| Compound | Space group | observed | Functional | Result |
|---|---|---|---|---|
| Fe<sub>5</sub>ZnAl<sub>6</sub> | No. 65 | - | r2SCAN | formation energy relative to the convex hull 43 meV per atom; crystal binding energy relative to isolated atoms 4.05 eV atom⁻¹; DOS at the Fermi level 0.34 per eV per atom; band-structure Sommerfeld coefficient γ<sub>band</sub> 9.7 mJ/(mol K²); mass per unit volume 5.42 g/cm3 |
| Nb<sub>5</sub>V<sub>3</sub>S<sub>20</sub> | No. 8 | - | r²SCAN+rVV10 | formation energy relative to the convex hull 0.0 meV per atom; crystal binding energy relative to isolated atoms 4.98 eV atom⁻¹; DOS at the Fermi level 0.08 per eV per atom; band-structure Sommerfeld coefficient γ<sub>band</sub> 5.3 mJ/(mol K²); mass per unit volume 3.89 g/cm3 |
| Hf<sub>2</sub>Au<sub>2</sub>In | No. 136 | - | r2SCAN | formation energy relative to the convex hull 23 meV per atom; crystal binding energy relative to isolated atoms 4.91 eV atom⁻¹; DOS at the Fermi level 0.37 per eV per atom; band-structure Sommerfeld coefficient γ<sub>band</sub> 4.40 mJ/(mol K²); mass per unit volume 14.46 g/cm3; formation energy with SOC -0.563 eV atom⁻¹ |
| CaMnRuAs2 | I-4m2 | - | r2SCAN | formation energy relative to the convex hull 128 meV per atom; crystal binding energy relative to isolated atoms 4.17 eV atom⁻¹; DOS at the Fermi level 0.47 per eV per atom; band-structure Sommerfeld coefficient γ<sub>band</sub> 5.55 mJ/(mol K²); mass per unit volume 6.17 g/cm3 |
| ZrCrPd<sub>14</sub> | No. 123 | - | r2SCAN | formation energy relative to the convex hull 22 meV per atom; crystal binding energy relative to isolated atoms 4.43 eV atom⁻¹; DOS at the Fermi level 1.11 per eV per atom; band-structure Sommerfeld coefficient γ<sub>band</sub> 41.9 mJ/(mol K²); mass per unit volume 11.17 g/cm3 |
| Laves phase CsBi2 | Fd-3m | - | r²SCAN+rVV10 | formation energy relative to the convex hull 0.0 meV per atom; crystal binding energy relative to isolated atoms 2.36 eV atom⁻¹; DOS at the Fermi level 0.43 per eV per atom; band-structure Sommerfeld coefficient γ<sub>band</sub> 3.03 mJ/(mol K²); mass per unit volume 8.05 g/cm3 |
| BaEuCu<sub>2</sub>P<sub>2</sub> | No. 164 | - | r2SCAN | formation energy relative to the convex hull 2 meV per atom; crystal binding energy relative to isolated atoms 4.08 eV atom⁻¹; DOS at the Fermi level 0.36 per eV per atom; band-structure Sommerfeld coefficient γ<sub>band</sub> 5.04 mJ/(mol K²); mass per unit volume 6.22 g/cm3 |
| Mo<sub>2</sub>CoPt | No. 25 | - | r2SCAN | formation energy relative to the convex hull 81 meV per atom; crystal binding energy relative to isolated atoms 5.51 eV atom⁻¹; DOS at the Fermi level 0.47 per eV per atom; band-structure Sommerfeld coefficient γ<sub>band</sub> 4.40 mJ/(mol K²); mass per unit volume 13.01 g/cm3; formation energy with SOC -0.093 eV atom⁻¹ |
| YZr2Al2 | P4/mbm | - | r2SCAN | formation energy relative to the convex hull 81 meV per atom; crystal binding energy relative to isolated atoms 4.91 eV atom⁻¹; DOS at the Fermi level 0.81 per eV per atom; band-structure Sommerfeld coefficient γ<sub>band</sub> 9.50 mJ/(mol K²); mass per unit volume 4.91 g/cm3 |
| α-UB<sub>2</sub>C | - | UB2C (β, rhombohedral, R-3m): Sommerfeld coefficient = 35 mJ/(mol K²) (polycrystal, C/T at 1.12 K, not extrapolated; about 10% UBC impurity, PPMS calorimetry) | r2SCAN | formation energy relative to the convex hull 1 meV per atom; crystal binding energy relative to isolated atoms 6.86 eV atom⁻¹; DOS at the Fermi level 0.43 per eV per atom; band-structure Sommerfeld coefficient γ<sub>band</sub> 4.04 mJ/(mol K²); mass per unit volume 10.21 g/cm3; formation energy with SOC -0.516 eV atom⁻¹ |
| Sr<sub>3</sub>Fe<sub>2</sub>GaO<sub>9</sub> | No. 164 | - | r²SCAN+U | formation energy relative to the convex hull 40 meV per atom; DOS at the Fermi level 0.25 per eV per atom; band-structure Sommerfeld coefficient γ<sub>band</sub> 8.8 mJ/(mol K²); mass per unit volume 5.72 g/cm3 |
| Sc2CrC3 | Pbam | - | r2SCAN | formation energy relative to the convex hull 13 meV per atom; crystal binding energy relative to isolated atoms 6.21 eV atom⁻¹; DOS at the Fermi level 0.34 per eV per atom; band-structure Sommerfeld coefficient γ<sub>band</sub> 4.74 mJ/(mol K²); mass per unit volume 4.42 g/cm3 |
| BaSr<sub>4</sub>Ir | No. 12 | - | r2SCAN | formation energy relative to the convex hull 82 meV per atom; crystal binding energy relative to isolated atoms 2.82 eV atom⁻¹; DOS at the Fermi level 0.62 per eV per atom; band-structure Sommerfeld coefficient γ<sub>band</sub> 8.82 mJ/(mol K²); mass per unit volume 3.91 g/cm3; formation energy with SOC -0.082 eV atom⁻¹ |
| HfRh2 | Pnma | - | r2SCAN | formation energy relative to the convex hull 19 meV per atom; crystal binding energy relative to isolated atoms 6.62 eV atom⁻¹; DOS at the Fermi level 0.55 per eV per atom; band-structure Sommerfeld coefficient γ<sub>band</sub> 3.93 mJ/(mol K²); mass per unit volume 13.45 g/cm3; formation energy with SOC -0.874 eV atom⁻¹ |
| La2Ni5Al5 | Pm | - | r2SCAN | formation energy relative to the convex hull 46 meV per atom; crystal binding energy relative to isolated atoms 4.65 eV atom⁻¹; DOS at the Fermi level 0.63 per eV per atom; band-structure Sommerfeld coefficient γ<sub>band</sub> 17.9 mJ/(mol K²); mass per unit volume 6.03 g/cm3 |
| Sc<sub>6</sub>Sb<sub>2</sub>As<sub>3</sub>Te | No. 12 | - | r2SCAN | formation energy relative to the convex hull 21 meV per atom; crystal binding energy relative to isolated atoms 4.75 eV atom⁻¹; DOS at the Fermi level 0.23 per eV per atom; band-structure Sommerfeld coefficient γ<sub>band</sub> 6.6 mJ/(mol K²); mass per unit volume 5.24 g/cm3; formation energy with SOC -1.405 eV atom⁻¹ |